Simulation summary

amorphous arsenic-tellurium-selenium (53 at.% As, 29.6 at.% Te and 17.4 at.% Se) / HSE06 (remark: a learned potential made the glass) / calculated E_g excluding tail states: 1.574 eV
amorphous germanium-arsenic-selenium (31 at.% Ge, 9 at.% As and 60 at.% Se) / HSE06 (remark: a learned potential made the glass) / calculated E_g excluding tail states: 2.139 eV
amorphous germanium-silicon-arsenic-selenium (22 at.% Ge, 15 at.% Si, 19 at.% As and 44 at.% Se) / HSE06 (remark: a learned potential made the glass) / calculated E_g excluding tail states: 1.969 eV